r²SCAN+U run on double perovskite RuNiY2O6, calculated at 600 K finished: lattice thermal conductivity along the a axis within a single 100 nm grain = 2.5 W/(m K), phonon thermal conductivity in the b direction inside one 100 nm grain = 2.9 W/(m K), intragranular κ_lat along the c axis (grain size 100 nm) = 2.8 W/(m K)
CHGNet 0.3.0 (machine-learned potential) run on Nb3CuAu2Zn6 in Cmmm, -3.6% uniaxial strain along [010], other dimensions held finished: E(ε) − E(0) = 9.916 meV per atom, uniaxial stress σ (positive in tension) = -5.888 GPa
DFT (r2SCAN) run on AuEu2Ge3 in Fmmm, #69 finished: nearest-neighbour Ge–Ge distance = 2.45 angstrom, shortest Au–Ge distance = 2.50 angstrom, shortest Eu–Ge distance = 3.28 angstrom, shortest Eu–Au distance = 3.33 angstrom
DFT (r2SCAN) run on Sn4CuNi in P4/mmm, #123 finished: absolute value of the nuclear quadrupole coupling constant of copper = 0.540 MHz, highest pure quadrupole resonance frequency of copper = 0.270 MHz, EFG V_zz (Sn) = 3.64 ×10²¹ V/m², η of the EFG at Sn = 0.98
r²SCAN+U and HSE06 run on Ba2FeB2O6 in P-1, #2 finished: static dielectric constant ε_0 = 11.7
DFT (r2SCAN) run on Au2Cu13 in P-1, Hg substituting for Au, 1 in 4 finished: density of states within about 0.4 eV of the Fermi energy = 0.285 states/eV per atom
DFT (r2SCAN) run on Cu2PtRh in P4/mmm, #123, Ni dopant on a Pt site (Ni_{Pt}), site fraction 1/8 (remark: doubtful: the cells may be in different spin or electronic states, so their differences needn't come from the stated change) finished: density of states within about 0.4 eV of the Fermi energy = 1.140 states/eV per atom, cell spin magnetic moment = 8.29 μB
DFT (r2SCAN) run on Ag2RuY3 in P4/mmm, #123 finished: bulk modulus = 84 GPa
r²SCAN+rVV10 run on Bi6YLa5 in C2/m, #12 finished: elastic constant C46 = 18.3 GPa
DFT (r2SCAN) run on ScMnRh2 in P4/mmm, (111) surface, ending in ScMnRh2 over ScMnRh2 finished: sphere-integrated magnetic moment of the topmost manganese atoms = 4.13 μB, sphere-integrated magnetic moment of the topmost rhodium atoms = 0.32 μB
DFT (r2SCAN) run on rubidium indium pyrophosphate in P2_1/c, #14, (001) facet, terminated by half a plane of O, with O beneath finished: specific surface energy = 0.54 J m-2
DFT (r2SCAN) run on Y3Pd3InAl2 in Amm2, (131) surface, ending in 2 Pd over 2 Y finished: work function = 3.57 eV
hybrid DFT (HSE06) run on OsTeSe in Pmn2_1, #31 finished: calculated E_g (direct) = 1.697 eV
DFT (r2SCAN) run on CaAsF5 in P2_1/c, #14 finished: average Bader charge of Ca = 1.71 e, average Bader charge of As = 2.10 e, average Bader charge of F = -0.76 e
DFT (PBEsol) run on SnGe3 in R3m finished: cell volume per atom = 25.7 Å³/atom
PBEsol+SOC run on PdTh2 in I4/mcm, #140 finished: ω_p (E ∥ a) = 3.2 eV, Drude plasma energy ħω_p in the c direction = 3.5 eV